Computed values

At the r2SCAN with HSE06 band edges level, Sc on Li's site in LiScO2 (space group I41/amd) (remark: further charges may be stable) shows an emission width at 300 K (hole capture at charge +1) of 0.60 eV.
At the revM11 level, CaPb2B6O12 (space group R-3) (-1.5% biaxial strain in the (0001) plane) shows a computed band gap of 10.61 eV.
At the r2SCAN level, the Sr_Hf–F_O center in polar orthorhombic HfO2 (space group Pca2_1) (remark: the host may rearrange around F_O–Sr_Hf(+1)) shows a binding energy (positive if they attract) (F_O(+1) + Sr_Hf(0) → F_O–Sr_Hf(+1)) of 0.52 eV.
According to r2SCAN + spin-orbit coupling, GeSe2 (space group Fdd2) has a valence spin splitting of 3 meV, a conduction spin splitting of 23 meV and a conduction spin splitting coefficient α of 0.08 eV Å.
At the r2SCAN level, CaScNi10 (space group Pmmm) shows an electrons per atom (filled shells, Sc 3d) of 1.8, a band centre from the Fermi level (filled shells, Sc 3d) of -2.51 eV, an electrons per atom (filled shells, Ni 3d) of 8.9 and a band centre from the Fermi level (filled shells, Ni 3d) of -1.98 eV.
According to HSE06, Li2CsCl3 (space group P-4m2) (on the lattice of CsLi2Br3) has a computed smallest direct gap of 6.118 eV, a shear modulus (Hill average) of 5.90 GPa, a Young's modulus (Hill average) of 14.49 GPa, an elastic constant C11 of 22.02 GPa, an elastic constant C12 of 0.15 GPa and an elastic constant C13 of 4.66 GPa.
According to r2SCAN, AlCr4B6 MAB phase has a bulk modulus of 230 GPa.
According to r2SCAN+U+rVV10, VMnI6 (space group C2/m) has a volume of 35.4 Å³ per atom.